Calculated properties

monoclinic TiWSiGe3 [#5] by GGA-PBEsol => unit-cell volume (Z = 2) 177.4 Å³
monoclinic Cd2Ca3O5 [#12] by r²SCAN => unit cell volume (40 atoms) 536.8 Å³, volume per atom 13.42 Å³
InZr2C MAX phase by GGA-PBEsol => unit cell volume (8 atoms) 143.4 Å³
monoclinic Ga5P3NAs [#8] by PET-MAD-S 1.6 (machine-learned potential) => volume of the conventional unit cell 371.9 Å³, number of formula units Z 2
monoclinic CoSr2O3Cl [#11] by r²SCAN+U => unit cell volume (14 atoms) 219.7 Å³
tetragonal MnPd8 [#139] by HSE03 => conventional cell volume 270.5 Å³, number of formula units Z 2
Sc2InN3 [C2/m] by PET-OMAD-S (machine-learned potential) => volume of the conventional unit cell (24 atoms) 278.5 Å³, volume per atom 11.60 Å³
CdHg2Se3 [F222] by PET-OMAD-S (machine-learned potential) (remark: doubtful: it relaxed to a cell whose proportions differ from the given one's by over 8%) => unit cell volume 533.7 Å³, number of atoms in the cell 24
cubic Fe2MnSi [#225] by PET-OMat-S (machine-learned potential) => cell volume (16 atoms) 173.7 Å³
orthorhombic Zn2CuTa [#65] by SevenNet-0 (machine-learned potential) => unit cell volume (8 atoms) 116.9 Å³, volume per atom 14.61 Å³
cubic NbGaO4 [#216] by MS2 => cell volume (Z = 4) 614.6 Å³
triclinic Al13AgNa2Te20 [#1] by r²SCAN => unit cell volume 1167 Å³, number of atoms in the cell 36, volume per atom 32.41 Å³